Computed values

| formula | symmetry | method | result |
|---|---|---|---|
| SrMg3Hg | P4/nmm | PBEsol | cell volume (Z = 2) 261.2 Å³; volume per atom 26.12 Å³ |
| YAs$_{2}$P$_{3}$ | P2$_{1}$/m | r²SCAN | cell volume 260.2 Å³; number of atoms in the cell 12; volume per atom 21.68 Å³ |
| Li$_{2}$MgZnSb$_{2}$ | P$\bar{4}$m2 | BLYP | cell volume 147.5 Å³; number of formula units Z 1; volume per atom 24.59 Å³ |
| SrNi2As2 | I4/mmm | RPBE | cell volume (Z = 2) 193.7 Å³ |
| Mg$_{16}$TaNb$_{31}$O$_{96}$ | P1 | r²SCAN | cell volume 1634 Å³; number of formula units Z 1; volume per atom 11.35 Å³ |
| Ti$_{2}$VGa | Cmcm | r²SCAN | cell volume 251.5 Å³; number of atoms in the cell 16 |
| PZT 50/50 | P4/mmm | PBEsol | cell volume (10 atoms) 131.2 Å³ |
| Ba$_{5}$Ga$_{6}$ | P$\bar{6}$m2 | SCAN+rVV10 | cell volume 329.4 Å³; number of atoms in the cell 11 |
| Sr$_{2}$WMoO$_{6}$ | Fm$\bar{3}$m | r²SCAN | cell volume 513.1 Å³; number of formula units Z 4 |
| HfNbO₄ | P4/mmm, #123 | PBE | cell volume 64.13 Å³; number of atoms in the cell 6 |
| Ta7Au6 | R-3m | PBEsol | cell volume (hexagonal axes) 680.0 Å³; number of formula units Z 3 |
| Sc$_{2}$ZrTe$_{4}$ | C2/m | r2SCAN+rVV10 | cell volume 394.5 Å³; number of formula units Z 2 |
| Nb$_{4}$B$_{2}$SnTe | P$\bar{6}$m2 | PBEsol | cell volume (Z = 1) 129.7 Å³; volume per atom 16.21 Å³ |
| tantalum pentoxide | Pmmn | PBE | cell volume 198.4 Å³; number of formula units Z 2 |
| BaCaIrGa | R3m | r2SCAN+SOC | cell volume (hexagonal axes) 393.2 Å³; number of formula units Z 3; volume per atom 32.76 Å³ |
| SnGeSi$_{6}$ | Pm | PBEsol | cell volume 174.8 Å³; number of formula units Z 1; volume per atom 21.85 Å³ |
| layered perovskite Sr2RuO4 | I4/mmm | optB88-vdW | cell volume 192.6 Å³; number of formula units Z 2 |
| Hf$_{3}$ZrO$_{8}$ | I$\bar{4}$2m | PBEsol | cell volume (24 atoms) 262.6 Å³ |
| Pt$_{4}$Cu$_{3}$Ga | P4/mmm | r²SCAN | cell volume 108.8 Å³; number of atoms in the cell 8 |
| L12 ScIr$_{3}$ | - | rSCAN | cell volume (4 atoms) 60.49 Å³ |
| CoCu$_{4}$Al$_{2}$ | R$\bar{3}$m | SevenNet-0 (machine-learned potential) | cell volume (hexagonal axes, 21 atoms) 263.0 Å³ |
| Sr$_{8}$CuCoFe$_{6}$O$_{24}$ | Pm$\bar{3}$m | r²SCAN | cell volume 446.0 Å³; number of atoms in the cell 40 |
| Li$_{5}$AgCu | Imm2 | MACE-MPA-0 (machine-learned potential) | cell volume (14 atoms) 226.9 Å³; volume per atom 16.21 Å³ |
| Y$_{3}$FeAl$_{3}$Si$_{2}$ | P$\bar{6}$2m | r²SCAN | cell volume 172.0 Å³; number of atoms in the cell 9 |
| SrAu2GeSn | Imm2 | HSE06 | cell volume 230.3 Å³; number of atoms in the cell 10 |
| zinc-blende GaAs | F-43m | AFQMC | cell volume (8 atoms) 180.5 Å³ |
| La$_{3}$Pd$_{8}$Cu | R3m | r²SCAN | cell volume (hexagonal axes, 36 atoms) 690.5 Å³; volume per atom 19.18 Å³ |
| SrSb2F12 | P-1 | r2SCAN+rVV10 | cell volume (Z = 1) 196.2 Å³; volume per atom 13.08 Å³ |
| Sc3Ir2Ag3 | P-62m | r²SCAN | cell volume 146.9 Å³; number of formula units Z 1 |
| Ag$_{3}$AsSe$_{4}$ | P$\bar{4}$3m | r²SCAN | cell volume (Z = 1) 209.4 Å³ |
| CdInGaTe$_{4}$ | I$\bar{4}$ | PET-OMAD-S (machine-learned potential) | cell volume (Z = 2) 456.3 Å³ |
| Mg3In2Se6 | R-3m | r2SCAN+rVV10 | cell volume (hexagonal axes, Z = 3) 809.8 Å³; volume per atom 24.54 Å³ |